DFT results

## RbMnZn3F9 [P-6c2]
PBE+U results
cell volume: 541.2 Å³
number of atoms in the cell: 28

## CoNi3Si8 [R-3m]
DFT (PBE) results
volume of the unit cell (hexagonal axes, 36 atoms): 474.9 Å³